Calculated properties

crystal  space group  case  theory  remark  result
Rb<sub>4</sub>CdCl<sub>6</sub>  R-3c, #167  -  r2SCAN+rVV10  -  electron eff. mass (ab plane) 0.52 m_e; effective electron mass in the c direction 0.50 m_e
Ag<sub>2</sub>CdSiS<sub>3</sub>Se  Cm, #8  -  HSE06  without LO-TO splitting  highest phonon wavenumber at q = 0 (without LO–TO splitting) 507 1/cm
RbYSe<sub>2</sub>  R-3m, #166  -  r2SCAN+rVV10  -  nearest-neighbour bond length d(Y–Se) 2.88 Å; nearest-neighbour bond length d(Rb–Se) 3.40 Å
Eu4Ge3Si  Pmm2  -  r2SCAN  -  density of electronic states at ε<sub>F</sub> 0.79 per eV per atom
potassium jarosite (KFe<sub>3</sub>(SO<sub>4</sub>)<sub>2</sub>(OH)<sub>6</sub>)  -  -  r2SCAN+U  without LO-TO splitting  highest phonon wavenumber at q = 0 (without LO–TO splitting) 3598 1/cm
TiGeTe<sub>6</sub>  C2/m, #12  H<sub>i</sub> defect  r2SCAN+rVV10 with HSE06 band edges  -  0–0 transition energy for electron capture starting from charge state 0 0.30 eV; relaxation energy for electron capture in charge state 0 0.18 eV; average phonon energy for electron capture in charge state 0 51 meV; classical activation energy for non-radiative electron capture by a centre of charge 0 0.02 eV
SrAg<sub>3</sub>Ga<sub>2</sub>  P6/mmm, #191  -  r2SCAN  -  bulk modulus B 67 GPa
Li<sub>2</sub>Sm<sub>2</sub>Si<sub>3</sub>  Cmcm, #63  -  r2SCAN  -  formation enthalpy -0.7 eV/atom
Pb3Zn2Se5  R3m  -1% biaxial strain in the (0001) plane  r2SCAN+rVV10  -  calculated bandgap 1.0 eV
SrCoIn<sub>6</sub>  P4/mmm, #123  -  r2SCAN  -  total magnetic moment per atom 0.0 μ_B/atom
Cu7In6  R-3m  -  AM05  -  N(E) within ~0.4 eV of E<sub>F</sub> 0.298 states/eV per atom
LaAg<sub>4</sub>Al<sub>8</sub>  I4/mmm, #139  -  r2SCAN  -  V<sub>zz</sub>(La) 1.72 ×10²¹ V/m²; La quadrupolar asymmetry parameter η<sub>Q</sub> 0.00; modulus of the lanthanum nuclear quadrupole coupling e²Qq/h 8.57 MHz; max. NQR freq. (La) 1.84 MHz; V<sub>zz</sub>(Ag) 2.06 ×10²¹ V/m²; Ag quadrupolar asymmetry parameter η<sub>Q</sub> 0.96